PBEsol+U predicts that double perovskite Ca3OsO6 has a largest ω_LO among the polar modes of 683 cm-1.
r2SCAN+rVV10 and HSE06 predicts that Eu4OCl6 (space group P63mc, No. 186) has a largest ω_LO among the polar modes of 407 cm-1.
r2SCAN+U and HSE06 gives BiCr3(BO3)4 (space group R32, No. 155) a largest ω_LO among the polar modes of 1432 cm-1.
r2SCAN predicts that YMgCuP2 (space group P3m1, No. 156) has a largest ω_LO among the polar modes of 407 cm-1.
r2SCAN+U and HSE06 predicts that CoTiF6 (space group R-3, No. 148) has a largest ω_LO among the polar modes of 720 cm-1.
r2SCAN+U and HSE06 predicts that SrMg2VF8 (space group Cmmm) has a largest ω_LO among the polar modes of 622 cm-1.
r2SCAN gives CaAl2As2 (space group R-3m, No. 166) a largest ω_LO among the polar modes of 329 cm-1.
r2SCAN and r2SCAN+rVV10 predicts that Ba2YGaS5 (space group P-1) has a largest ω_LO among the polar modes of 392 cm-1.
r2SCAN gives La3AgGeS7 (space group P63, No. 173) a largest ω_LO among the polar modes of 430 cm-1.
r2SCAN gives Sr4Zr4O11 (space group P1, No. 1) a largest ω_LO among the polar modes of 782 cm-1.
r2SCAN predicts that YTa7O19 (space group P-6c2, No. 188) has a largest ω_LO among the polar modes of 991 cm-1.
r2SCAN and r2SCAN+rVV10 gives MgAl2Te3Se (space group P1, No. 1) a largest ω_LO among the polar modes of 364 cm-1.
r2SCAN predicts that NASICON-type MgTi4(PO4)6 has a largest ω_LO among the polar modes of 1289 cm-1.
r2SCAN+U and HSE06 predicts that ZnFeSn2O6 (space group P1, No. 1) has a largest ω_LO among the polar modes of 671 cm-1.
r2SCAN and r2SCAN+rVV10 predicts that AgInTe2 (space group Pna21, No. 33) has a largest ω_LO among the polar modes of 182 cm-1.
r2SCAN predicts that SrCaZnF6 (space group P-31c, No. 163) has a largest ω_LO among the polar modes of 471 cm-1.